DFT results

r²SCAN+U predicts that orthorhombic MnGaF5·2H2O [#74] has an energy above the convex hull of 0.0 meV/atom and a density of 3.18 g/cm^3. PBEsol, with HSE06's band energies gives γ-CuI [F-43m] a percentage of n-type resistivity due to acoustic-phonon scattering, rounded to the nearest 5% of 0.00 %, an electron transport relaxation time τe of 62 fs, an electron mobility along the highest-mobility axis (full matrix elements) of 520 cm² V⁻¹ s⁻¹, a thermopower magnitude at an electron density of 10¹⁸ cm⁻³ from the same model of 270 uV/K, a DOS effective mass m*d of electrons with HSE06 band energies of 0.20 m0 and an acoustic-phonon contribution to the hole resistivity, to the nearest 5% of 5 %.